DFT results

Crystal; Symmetry; Case; Theory; Remark; Result
(110)-oriented tetragonal Nb8In surface; I4/mmm, #139; 20.8 Å film; GGA-PBEsol; -; D(E) averaged from about 0.2 eV below to about 0.2 eV above E_F 1.114 states/eV per atom
monoclinic CsKAuP; P21/m, #11; -; r2SCAN+rVV10; -; energy offset between the first and second valence bands 0.71 eV
Hg2SnGeAs4; I-42m; -; r²SCAN; -; volume per atom 27 Å³/atom
orthorhombic Sb2Se2S; Pnma, #62; -; r2SCAN+rVV10; -; total magnetic moment per atom 0.0 μB per atom
K2HgO2(001) [I4/mmm] with a LaAsTe(001) [Pnma] overlayer, fit 2; -; -; r2SCAN+rVV10; -; "separation work 0.614 J/m2; shortest interfacial contact distance 2.36 Å; interface dipole potential step ΔV 3.28 eV"
orthorhombic Sb2OS2 (antimony oxysulfide); Cmc21, #36; -; r2SCAN+rVV10; -; "calculated direct gap E_g^dir 0.73 eV; calculated E_g^SOC 0.70 eV"
cubic Fe6Al2B; Fm-3m, #225; -; r²SCAN; -; "average Bader volume per Fe atom 13.2 Å^3; average Bader volume per Al atom 8.9 Å^3; average Bader volume per B atom 9.0 Å^3"
WMoSe3S; P-6m2; -; r2SCAN+rVV10; -; "average phonon frequency of the W atoms 166 1/cm; average phonon frequency of the Mo atoms 237 1/cm; average phonon frequency of the Se atoms 197 1/cm; average phonon frequency of the S atoms 324 1/cm"
rhombohedral RbIrS2; R-3m, #166; -; r²SCAN; -; "hull distance 0.0 meV atom⁻¹; cohesive energy 4.28 eV atom⁻¹; volumetric mass density 6.73 g/cc; ΔH_f (incl. SOC) -0.840 eV atom⁻¹"
tetragonal Ag2GaAlTe4; I-4, #82; -; r2SCAN+rVV10 and r2SCAN; -; "wavenumber ν̃ of the most intense IR line 305 1/cm; absolute infrared intensity of the most intense band 522 km/mol; total IR intensity 1331 km/mol; wavenumber of the highest-lying longitudinal polar phonon 316 1/cm"
monoclinic BaSn2S3; P21/m, #11; hole transport; HSE06 + spin-orbit coupling; -; "thermopower at 600 K for a doping level of 1e+18 cm⁻³ 547 μV K⁻¹; thermopower at 600 K for a doping level of 1e+19 cm⁻³ 350 μV K⁻¹; thermopower at 600 K for a doping level of 1e+20 cm⁻³ 163 μV K⁻¹"
PbSi3Ge4; P3m1; -; GGA-PBEsol; -; frequency of the lowest Γ-point optical mode (negative values denote imaginary frequencies) 32.59 1/cm
NbAs(001) [I41md] with a HfN(100) [Fm-3m] overlayer, fit 2; -; -; r2SCAN+rVV10; -; shortest interfacial contact distance 2.31 Å
hexagonal TaC2; P6/mmm, #191; -; GGA-PBEsol; -; "D(E) averaged from about 0.2 eV below to about 0.2 eV above E_F 0.450 states/eV per atom; average v_F 7.764 10⁵ m/s"
orthorhombic BaCa3Ni; Pmn21, #31; -; r2SCAN+rVV10; -; "Ba 5p orbital occupancy per atom 6.0; band center ε_5p − E_F of occupied Ba states -14.26 eV; Ni 3d orbital occupancy per atom 9.2; band center ε_3d − E_F of occupied Ni states -1.66 eV"
orthorhombic LiAlSbS4; Imma, #74; -; HSE; -; calculated E_g^SOC 0.00 eV
cubic Zr6AuGa; Pm-3, #200; -; r²SCAN; -; "modulus of rigidity (G) 59.1 GPa; tensile modulus 151 GPa; Poisson's ratio ν 0.28; volumetric mass density 8.15 g/cc; bulk modulus −V(∂P/∂V) 113 GPa; universal anisotropy index A^U 0.26"
a-Ge2PSe7; -; -; r2SCAN+rVV10; a learned potential made the glass; "ion-clamped dielectric constant 6.66; ε_s 9.74"
(110)-oriented chalcopyrite copper aluminum disulfide surface; -; CuAlS2-terminated, with CuAlS2 beneath, from the bulk band edges; HSE; -; surface EA 3.2 eV
rhombohedral K4Sc3US8; R-3m, #166; -; r²SCAN; -; total magnetic moment per atom 0.2 μB per atom
Ca(NH3)(H5BN)2; P21/c; -; r2SCAN+rVV10; -; "bulk-to-shear modulus ratio 2.23; longitudinal wave speed c_L 4.60 km s⁻¹; speed of sound (transverse waves) 2.44 km s⁻¹; Debye-averaged speed of sound 2.72 km s⁻¹; Debye temperature θ_D 402 K; κ_min 1.3 W m-1 K-1"
GaSnI2Cl; Cmcm; -; HSE; -; calculated E_g 2.3 eV
monoclinic LaY5S6; C2/m, #12; -; r²SCAN; -; "reflectivity for light of wavelength 450 nm 37 %; reflectivity for light of wavelength 550 nm 66 %; reflectivity for light of wavelength 633 nm 81 %; reflectivity for light of wavelength 650 nm 83 %"
tetragonal CaIrCuSi2; I-4m2, #119; -; HSE; -; "C33 201.5 GPa; C44 74.79 GPa; isotropic Poisson ratio (VRH) 0.291; polycrystalline longitudinal sound velocity 5.346 km s⁻¹; shear sound speed (polycrystalline) 2.903 km s⁻¹; Debye temperature (elastic) 378.9 K"